Computed values

Q: What does r²SCAN give for sodium thulium zirconium sulfide (Na3Tm3ZrS8) (space group R-3m)?
A: The hole mass (in the ab plane) is 0.60 m_e and the hole mass (along c) is 6.5 m_e.

Task: estimate the r²SCAN result for sodium scandium uranium nitride (Na3ScU2N6) (space group C2/m).
Answer: energy above hull 0.0 meV/atom, cohesive energy 5.20 eV/atom, density 6.67 g/cm³ and formation energy with spin-orbit coupling -1.324 eV/atom

Task: estimate the r²SCAN+rVV10 result for Sb2Se5Sn2 (space group P-3m1).
Answer: exfoliation energy 19.4 meV/Å², exfoliation energy 32 meV/atom and layer ionisation energy 5.21 eV

Task: estimate the r²SCAN+rVV10 result for potassium sodium gallium arsenide (K2NaGaAs2) (space group Ibam) (T/K = 300).
Answer: lattice thermal conductivity 2.0 W/(m K), isotopically pure lattice thermal conductivity 2.0 W/(m K), lattice thermal conductivity in 100 nm grains 1.5 W/(m K), lattice thermal diffusivity 1.3 mm²/s, isochoric heat capacity 1.49 MJ/(m³ K) and heat capacity weighted anharmonic linewidth percent of frequency 1.9

Q: What does r²SCAN+rVV10 give for an Ag(111)/ScPO4(100) stack?
A: The spacing is 2.38 Å.

Q: What does GGA-PBEsol give for ordered Ta0.5Nb0.5B (space group Amm2)?
A: The volume is 11.2 Å³/atom.

Q: What does r²SCAN give for skutterudite Os4P12Y?
A: The interband ε2 (3 eV) is 11 and the interband ε2 (5 eV) is 19.

Task: estimate the r²SCAN+rVV10 shifted to the HSE06 gap result for AsS2 (space group C2).
Answer: refractive index at long wavelengths 2.72, electronic permittivity 7.39, refractive index at 589 nm 2.96, birefringence at long wavelengths 0.428, birefringence at 589 nm 0.558 and onset of direct absorption at 1 per μm 2.83 eV

Task: estimate the r²SCAN+rVV10 with HSE06 band edges result for I41md NbAs(101) on Fm-3m HfO2(111) (remark: this method failed a lab check: a barrier's change between two metals on one substrate).
Answer: electron barrier 1.73 eV and hole barrier 3.70 eV

Task: estimate the HSE06 + spin-orbit coupling result for electrons in CaLu2O4 (space group Fd-3m).
Answer: highest power factor over relaxation time (with a coefficient of at least 100 microvolt per K, 900 K) 13 ×10¹⁰ W/(m K² s)

Q: What does r²SCAN give for SrCu2S2 (space group I4/mmm)?
A: The nearest neighbours (Cu–S) is 2.39 Å and the nearest neighbours (Sr–S) is 3.14 Å.

Task: estimate the r²SCAN result for copper indium vanadium sulfide (CuInV4S8) (space group I-4m2).
Answer: distance to the next valence band of its spin 0.00 eV